Calculated properties

O<sub>2</sub>Sc in C2/m, no. 12 | r²SCAN shifted to the HSE06 gap | refractive index at 589 nm (along b) 1.98 | refractive index at 589 nm (at 28° from c) 2.00 | refractive index at 589 nm (at 22° from a) 2.17
(01-15) Ga<sub>2</sub>S<sub>3</sub> surface in R-3m, no. 166, terminated by S over Ga<sub>2</sub>S, from the bulk band edges | HSE06 hybrid DFT | surface ionization energy 6.26 eV
CdSSeZn in P222<sub>1</sub>, no. 17 | r2SCAN meta-GGA | electron mass in the lightest direction 0.15 mₑ | electron mass in the heaviest direction 0.16 mₑ | electrons' distance to the next band at their edge 1.81 eV | electrons' least distance to the next band, among the states near their edge 1.73 eV | distance from the electrons' edge to the other spin's 0.00 eV | hole mass in the lightest direction 0.62 mₑ
a-Si<sub>3</sub>N<sub>2</sub> (ρ = 2.742 g/cm³) | r²SCAN+rVV10 (remark: a learned potential made the glass) | Cahill-Pohl minimum thermal conductivity at 300 K 1.4 W/(m K) | Cahill-Pohl minimum thermal conductivity at high temperature 1.9 W/(m K) | longitudinal speed of sound 9.23 km/s | transverse speed of sound 5.36 km/s